DFT results

HgKTeTl in F-43m, cubic
functional: HSE06
lattice constant a: 8.226 Å
density: 6.821 g/cm³
mean distance to the nearest neighbour: 3.562 Å
shortest distance between two atoms: 3.562 Å

LaNd2OSn in P4/mmm, tetragonal
functional: PBEsol
lattice constant a: 4.867 Å
lattice constant c: 4.991 Å
density: 7.896 g/cm³
mean distance to the nearest neighbour: 2.647 Å
shortest distance from O to its first shell of neighbours: 2.433 Å
longest distance from O to its first shell of neighbours: 2.496 Å

InO6Sr2Ta in C2/m, monoclinic, Se_{O} center (3-fold site), sublattice concentration 1/24
functional: r2SCAN
lattice constant a: 10.16 Å
lattice constant b: 5.757 Å
lattice constant c: 5.812 Å
mean distance from the doped site to its 2 nearest neighbours: 2.484 Å
change in volume per atom: 4.122 %

Cu2ZnGeTe4 in I-4, at 3 GPa
functional: r2SCAN
lattice constant a: 5.925 Å
lattice constant c: 11.79 Å
density: 6.221 g/cm³
mean distance to the nearest neighbour: 2.537 Å
shortest distance from Cu to its first shell of neighbours: 2.512 Å
longest distance from Cu to its first shell of neighbours: 2.535 Å
lab value: Cu2ZnGeTe4 (stannite, I-42m) at ambient pressure: density 6.067 g/cm³ (300 K, X-ray)

Ti2TaB6 in P6/mmm, Ga substituting for B, 1 in 18
functional: r2SCAN
lattice constant a: 5.377 Å
lattice constant c: 3.279 Å
mean distance from the doped site to its 3 nearest neighbours: 1.965 Å
change in volume per atom: 4.579 %

Fe5CoNi in R3m, +3% biaxial strain in the (10-10) plane
functional: PBEsol
remark: doubtful
lattice constant a: 2.418 Å
lattice constant c: 43.16 Å

AsMgNaO4 in I-4, tetragonal, under an applied pressure of 20 GPa
functional: r2SCAN
lattice constant a: 5.128 Å
lattice constant c: 5.965 Å
density: 3.943 g/cm³
mean distance to the nearest neighbour: 1.765 Å
shortest distance from Na to its first shell of neighbours: 2.106 Å
longest distance from Na to its first shell of neighbours: 2.106 Å

Ga2InN3 in Imm2, orthorhombic, +1% equibiaxial strain in (100)
functional: PBEsol
lattice constant a: 3.257 Å
lattice constant b: 9.978 Å
lattice constant c: 4.715 Å
density: 6.420 g/cm³
mean distance to the nearest neighbour: 1.989 Å
shortest distance from In to its first shell of neighbours: 2.134 Å

AsW in Cmcm, orthorhombic, +3% equibiaxial strain in (001)
functional: r2SCAN
lattice constant a: 3.363 Å
lattice constant b: 9.284 Å
lattice constant c: 12.47 Å
density: 13.24 g/cm³
mean distance to the nearest neighbour: 2.560 Å
shortest distance from As to its first shell of neighbours: 2.528 Å

wurtzite silicon carbide
functional: r2SCAN
lattice constant a: 3.075 Å
lattice constant c: 5.048 Å
density: 3.220 g/cm³
mean distance to the nearest neighbour: 1.883 Å
shortest distance from Si to its first shell of neighbours: 1.883 Å
longest distance from Si to its first shell of neighbours: 1.897 Å
lab value: a = 3.08 Å (2H, approximate value), density 3.2 g/cm³ (2H wurtzite, single crystal, X-ray density, X-ray diffraction)

Pt2Pd4In in C2/m
functional: r2SCAN
lattice constant a: 8.720 Å
lattice constant b: 3.964 Å
lattice constant c: 6.381 Å
density: 14.19 g/cm³
mean distance to the nearest neighbour: 2.768 Å
β of the conventional cell: 99.16 °

Co8Ta2TiW in P-4m2, tetragonal, under an applied pressure of 2 GPa
functional: r2SCAN
lattice constant a: 4.734 Å
lattice constant c: 6.689 Å
density: 11.80 g/cm³
mean distance to the nearest neighbour: 2.484 Å
shortest distance from Co to its first shell of neighbours: 2.354 Å
longest distance from Co to its first shell of neighbours: 2.380 Å